{"formula": "Sr3Au3Zn8", "sg": "Immm, No. 71", "xc": "r2SCAN", "Fermi-level DOS projected onto Sr 4d orbitals (per eV per Sr atom)": 0.70, "Fermi-level DOS projected onto Au 5d orbitals (per eV per Au atom)": 0.051, "Fermi-level DOS projected onto Zn 3d orbitals (per eV per Zn atom)": 0.006}
{"formula": "TiMnAu4", "sg": "P4/mmm", "xc": "r2SCAN", "Fermi-level DOS projected onto Ti 3d orbitals (per eV per Ti atom)": 1.42, "Fermi-level DOS projected onto Mn 3d orbitals (per eV per Mn atom)": 0.13, "Fermi-level DOS projected onto Au 5d orbitals (per eV per Au atom)": 0.062}